Computed values

Q: What does r²SCAN with HSE06 band edges give for a missing Cu atom in CuGa2AsSe2 [I-4m2] (at the chemical potential limit most favorable to the defect)?
A: The energy of formation for net charge 0 with the electron chemical potential at the VBM is 0.58 eV and the energy of formation for net charge -1 with the electron chemical potential at the VBM is 0.63 eV.

Q: What does r²SCAN with HSE06 band edges give for a W interstitial in zinc-blende GaAs [F-43m] (at the chemical potential limit most favorable to the defect)?
A: The energy of formation for net charge +4 with the electron chemical potential at the VBM is 4.95 eV, the energy of formation for net charge +2 with the electron chemical potential at the VBM is 3.96 eV, the energy of formation for net charge +1 with the electron chemical potential at the VBM is 4.32 eV and the energy of formation for net charge 0 with the electron chemical potential at the VBM is 5.17 eV.

Task: estimate the r²SCAN with HSE06 band edges result for a Cr interstitial in tetragonal PbTiO3 [P4mm] (at the chemical potential limit most favorable to the defect) (remark: further charges may be stable).
Answer: energy of formation for net charge +6 with the electron chemical potential at the VBM -2.53 eV, energy of formation for net charge +4 with the electron chemical potential at the VBM -2.29 eV, energy of formation for net charge +3 with the electron chemical potential at the VBM -2.04 eV, energy of formation for net charge +2 with the electron chemical potential at the VBM -1.19 eV and energy of formation for net charge +1 with the electron chemical potential at the VBM 1.71 eV

Task: estimate the r²SCAN with HSE06 band edges result for Ge-site Si in orthorhombic Ru2Ge3 (Wyckoff position 8d at (0.17, 0.07, 0.59), chemical potential limit that minimizes the defect formation energy).
Answer: energy of formation for net charge 0 with the electron chemical potential at the VBM 0.04 eV

Q: What does r²SCAN+rVV10 with HSE06 band edges give for a H interstitial in ordered Mg0.125Cd0.875Te [F-43m] (at the chemical potential limit most favorable to the defect)?
A: The energy of formation for net charge +1 with the electron chemical potential at the VBM is 1.11 eV, the energy of formation for net charge 0 with the electron chemical potential at the VBM is 2.64 eV and the energy of formation for net charge -1 with the electron chemical potential at the VBM is 3.24 eV.

Task: estimate the r²SCAN with HSE06 band edges result for a missing Si atom in Bi2Si3O9 [P63/m] (at the chemical potential limit most favorable to the defect).
Answer: energy of formation for net charge -4 with the electron chemical potential at the VBM 15.39 eV

Task: estimate the r²SCAN+rVV10 with HSE06 band edges result for K on Ba's site in BaLaAgSe2S [Cmcm] (in the growth that favours it most) (remark: further charges may be stable).
Answer: energy of formation for net charge -1 with the electron chemical potential at the VBM 1.07 eV

Task: estimate the r²SCAN with HSE06 band edges result for Si-site B in Ru2HfSi [Fm-3m] (at the chemical potential limit most favorable to the defect).
Answer: energy of formation for net charge 0 with the electron chemical potential at the VBM 2.52 eV and energy of formation for net charge -1 with the electron chemical potential at the VBM 2.52 eV

Task: estimate the r²SCAN with HSE06 band edges result for Cl on O's site in Zr3SiO8 [I-42m] (site 8i at 0.2 0.2 0.42, in the growth that favours it most) (remark: further charges may be stable).
Answer: energy of formation for net charge +1 with the electron chemical potential at the VBM -2.09 eV and energy of formation for net charge 0 with the electron chemical potential at the VBM 2.78 eV

Q: What does r²SCAN with HSE06 band edges give for Ta-site Mn in CaAlTaO5 [C2/c] (at the chemical potential limit most favorable to the defect)?
A: The energy of formation for net charge 0 with the electron chemical potential at the VBM is 2.06 eV, the energy of formation for net charge -1 with the electron chemical potential at the VBM is 3.18 eV, the energy of formation for net charge -2 with the electron chemical potential at the VBM is 7.03 eV and the energy of formation for net charge -3 with the electron chemical potential at the VBM is 11.65 eV.

Q: What does r²SCAN with HSE06 band edges give for Ca-site Nd in Ca4MgSi2N6 [Fddd] (16g (0.12, 0.12, 0.29), in the defect's most favourable growth limit) (remark: further charges may be stable)?
A: The energy of formation for net charge +1 with the electron chemical potential at the VBM is -1.71 eV, the energy of formation for net charge -1 with the electron chemical potential at the VBM is 5.22 eV, the energy of formation for net charge -2 with the electron chemical potential at the VBM is 8.91 eV and the energy of formation for net charge -3 with the electron chemical potential at the VBM is 12.94 eV.

Q: What does r²SCAN with HSE06 band edges give for Pt on Zn's site in ZnPtF6 [R-3] (in the growth that favours it most) (remark: further charges may be stable)?
A: The energy of formation for net charge +2 with the electron chemical potential at the VBM is -2.69 eV, the energy of formation for net charge +1 with the electron chemical potential at the VBM is -1.72 eV and the energy of formation for net charge 0 with the electron chemical potential at the VBM is 0.36 eV.

Task: estimate the r²SCAN with HSE06 band edges result for Mg-site Tm in alpha-PbO2-type MgF2 (at the chemical potential limit most favorable to the defect) (remark: further charges may be stable).
Answer: energy of formation for net charge +1 with the electron chemical potential at the VBM -6.28 eV and energy of formation for net charge -1 with the electron chemical potential at the VBM 12.45 eV

Q: What does r²SCAN+rVV10 with HSE06 band edges give for As on Te's site in BiSiTe3 [R-3] (in the growth that favours it most)?
A: The energy of formation for net charge 0 with the electron chemical potential at the VBM is 0.87 eV and the energy of formation for net charge -1 with the electron chemical potential at the VBM is 0.89 eV.

Q: What does r²SCAN with HSE06 band edges give for a missing Na atom in pectolite (NaCa2Si3O8(OH)) (at the chemical potential limit most favorable to the defect) (remark: further charges may be stable)?
A: The energy of formation for net charge 0 with the electron chemical potential at the VBM is 1.40 eV and the energy of formation for net charge -1 with the electron chemical potential at the VBM is 3.31 eV.

Task: estimate the r²SCAN with HSE06 band edges result for As on Ge's site in BaGe4O9 [P321] (site 6g at 0.15 0.66 0.59, in the growth that favours it most) (remark: The perfect crystal gains by a distortion that a defect or a carrier set off in another calculation, so it is probably unstable at 0 K, and these numbers are for the undistorted form).
Answer: energy of formation for net charge +1 with the electron chemical potential at the VBM -2.73 eV and energy of formation for net charge -1 with the electron chemical potential at the VBM 4.67 eV

Q: What does r²SCAN with HSE06 band edges give for a Li self-interstitial in beta-Li3TaO4 (at the chemical potential limit most favorable to the defect)?
A: The energy of formation for net charge +1 with the electron chemical potential at the VBM is -3.33 eV and the energy of formation for net charge 0 with the electron chemical potential at the VBM is 1.65 eV.

Q: What does r²SCAN with HSE06 band edges give for Si on Sb's site in ZnSb2O6 [P42/mnm] (in the growth that favours it most)?
A: The energy of formation for net charge +1 with the electron chemical potential at the VBM is 3.25 eV, the energy of formation for net charge 0 with the electron chemical potential at the VBM is 3.18 eV and the energy of formation for net charge -1 with the electron chemical potential at the VBM is 4.47 eV.

Task: estimate the r²SCAN with HSE06 band edges result for Pr on Mg's site in MgBeSn2P4 [I-4] (in the growth that favours it most).
Answer: energy of formation for net charge +1 with the electron chemical potential at the VBM 1.35 eV, energy of formation for net charge 0 with the electron chemical potential at the VBM 3.08 eV and energy of formation for net charge -1 with the electron chemical potential at the VBM 4.53 eV

Q: What does r²SCAN with HSE06 band edges give for a Li interstitial in 3C-SiC [F-43m] (at the chemical potential limit most favorable to the defect)?
A: The energy of formation for net charge +1 with the electron chemical potential at the VBM is -0.20 eV and the energy of formation for net charge 0 with the electron chemical potential at the VBM is 1.99 eV.

Task: estimate the r²SCAN with HSE06 band edges result for In on the Cu site in CuInW2O8 [C2/c] (at the chemical potential limit most favorable to the defect) (remark: further charges may be stable).
Answer: energy of formation for net charge +2 with the electron chemical potential at the VBM -0.68 eV

Task: estimate the r²SCAN+rVV10 with HSE06 band edges result for interstitial H in LiTlS [P4/nmm] (in the growth that favours it most).
Answer: energy of formation for net charge +1 with the electron chemical potential at the VBM 0.12 eV and energy of formation for net charge -1 with the electron chemical potential at the VBM 2.93 eV

Q: What does r²SCAN with HSE06 band edges give for Ca-site Li in Ca2HfZrO6 [P21/c] (at the chemical potential limit most favorable to the defect)?
A: The energy of formation for net charge +2 with the electron chemical potential at the VBM is 0.79 eV, the energy of formation for net charge 0 with the electron chemical potential at the VBM is 1.96 eV and the energy of formation for net charge -1 with the electron chemical potential at the VBM is 2.93 eV.

Task: estimate the r²SCAN with HSE06 band edges result for F on Se's site in chalcopyrite CuAlSe2 [I-42d] (in the growth that favours it most).
Answer: energy of formation for net charge +1 with the electron chemical potential at the VBM 1.07 eV and energy of formation for net charge -1 with the electron chemical potential at the VBM 4.33 eV

Task: estimate the r²SCAN with HSE06 band edges result for N-site C in NaLiB2N2H10 [P-1] (2i site, fractional coordinates 0.49, 0.22, 0.12, in equilibrium with the competing phases the host would decompose into).
Answer: energy of formation for net charge 0 with the electron chemical potential at the VBM 2.59 eV and energy of formation for net charge -1 with the electron chemical potential at the VBM 6.34 eV

Task: estimate the r²SCAN with HSE06 band edges result for Sr vacancy in Sr2CaO3 [P-3m1] (in the growth that favours it most).
Answer: energy of formation for net charge +1 with the electron chemical potential at the VBM 3.42 eV, energy of formation for net charge -1 with the electron chemical potential at the VBM 3.96 eV and energy of formation for net charge -2 with the electron chemical potential at the VBM 5.27 eV

Q: What does r²SCAN with HSE06 band edges give for N on the Al site in ordered In0.75Al0.25N [Cm] (Δμ from equilibrium with the host's decomposition products)?
A: The energy of formation for net charge +2 with the electron chemical potential at the VBM is 3.84 eV, the energy of formation for net charge +1 with the electron chemical potential at the VBM is 4.95 eV and the energy of formation for net charge -2 with the electron chemical potential at the VBM is 8.68 eV.

Q: What does r²SCAN with HSE06 band edges give for Au on Sc's site in half-Heusler ScAuSn [F-43m] (in the growth that favours it most)?
A: The energy of formation for net charge 0 with the electron chemical potential at the VBM is 1.34 eV, the energy of formation for net charge -1 with the electron chemical potential at the VBM is 1.36 eV and the energy of formation for net charge -2 with the electron chemical potential at the VBM is 1.48 eV.

Q: What does r²SCAN with HSE06 band edges give for a missing Ti atom in PbTi3O7 [P21/m] (at (0.25, 0.25, 0.66), Wyckoff 2e, for the growth condition that minimizes the defect's E_f) (remark: further charges may be stable)?
A: The energy of formation for net charge +2 with the electron chemical potential at the VBM is 4.20 eV, the energy of formation for net charge 0 with the electron chemical potential at the VBM is 5.01 eV, the energy of formation for net charge -1 with the electron chemical potential at the VBM is 5.57 eV, the energy of formation for net charge -2 with the electron chemical potential at the VBM is 6.10 eV, the energy of formation for net charge -3 with the electron chemical potential at the VBM is 7.13 eV and the energy of formation for net charge -4 with the electron chemical potential at the VBM is 7.83 eV.

Q: What does r²SCAN+rVV10 with HSE06 band edges give for N on Te's site in AgMg2AlTe4 [I-42m] (in the growth that favours it most)?
A: The energy of formation for net charge 0 with the electron chemical potential at the VBM is 4.07 eV and the energy of formation for net charge -1 with the electron chemical potential at the VBM is 4.23 eV.

Task: estimate the r²SCAN with HSE06 band edges result for O-site Cl in InAlO3 [P63/mmc] (defect at 4f (1/3, 2/3, 0.09), optimal synthesis conditions for its formation).
Answer: energy of formation for net charge +1 with the electron chemical potential at the VBM 0.08 eV and energy of formation for net charge 0 with the electron chemical potential at the VBM 4.09 eV

Task: estimate the r²SCAN with HSE06 band edges result for N on S's site in CuZn2GaS4 [I-42m] (in the growth that favours it most) (remark: further charges may be stable).
Answer: energy of formation for net charge 0 with the electron chemical potential at the VBM 2.46 eV and energy of formation for net charge -1 with the electron chemical potential at the VBM 3.12 eV